MoAu5 (Cmmm) by HSE06 hybrid DFT (remark: not the ground state) => unit cell volume (Z = 2) 212.6 Å³, volume per atom 17.72 Å³
LiAlS2 (P41212) by r2SCAN meta-GGA => cell volume V (Z = 4) 328.2 Å³, volume per atom 20.51 Å³
NbAuLi (Cmme) by PET-OMat-S (machine-learned potential) => unit cell volume 206.9 Å³, number of formula units Z 4
Li3Zr2NbIrPt2Ga3 (Imm2) by r2SCAN meta-GGA => unit cell volume (24 atoms) 366.0 Å³
CaCu5-type LaNi5 (P6/mmm) by r2SCAN+D3 => cell volume V 82.50 Å³, number of formula units Z 1, volume per atom 13.75 Å³
Ba6Bi3N2 (I4/mmm) by r2SCAN meta-GGA => cell volume V 830.4 Å³, number of formula units Z 2
BeZn5SSe5 (Pm) by DFT (PBEsol) => cell volume 250.5 Å³, number of atoms in the cell 12
Lu2MoO6 (I-42m) by rev-vdW-DF2+U => unit cell volume 245.6 Å³, number of atoms in the cell 18
Zr3Ni2Ga (P4/mmm) by HSE06 hybrid DFT => unit cell volume (6 atoms) 102.6 Å³
LiNiPtGa4 (P4/mmm) by r2SCAN meta-GGA => cell volume (7 atoms) 100.5 Å³
KVWO6 (P212121) by r2SCAN meta-GGA => unit cell volume 533.2 Å³, number of formula units Z 4
K2AgAuO2 (C2/m) by r2SCAN meta-GGA => volume of the conventional unit cell 311.0 Å³, number of atoms in the cell 12